DFT results

With r²SCAN, we obtain for Tl3AuO6 (P-1, no. 2) a 6s-projected local density of states at the Fermi level per eV per thallium atom of 0.001, a 6p-projected local density of states at the Fermi level per eV per thallium atom of 0.001, a 5d-projected local density of states at the Fermi level per eV per gold atom of 0.028 and a 2p-projected local density of states at the Fermi level per eV per oxygen atom of 0.025.